According to hybrid DFT (HSE06), PtVHfS6 (P3m1, #156) has a net magnetic moment of 0.11 μB per atom.

According to r2SCAN+U, Fe2LiP3O10 (P21/m, #11) has a net magnetic moment of 0.00 μB per atom.

According to DFT (r2SCAN), Tc3Mo3CaGe6 (P6mm, #183) (remark: the magnetic order is undecided) has a net magnetic moment of 0.17 μB per atom.

At the r2SCAN+U level, GaCu2LaCa2O7 (P1, #1) shows a net magnetic moment of 0.00 μB per atom.

According to DFT (r2SCAN), CoSr2Se4 (P21/c, #14) (remark: the magnetic order is undecided) has a net magnetic moment of 0.29 μB per atom.

At the PBE+D3 level, NaV2O4 (C2/c) (remark: in its own antiferromagnetic order) shows a net magnetic moment of 0.00 μB per atom.

At the DFT (r2SCAN) level, AlCo6Y12 (Im-3, #204) shows a net magnetic moment of 0.06 μB per atom.

According to hybrid DFT (HSE06), cerussite (PbCO3) (Pnma) has a net magnetic moment of 0.00 μB per atom.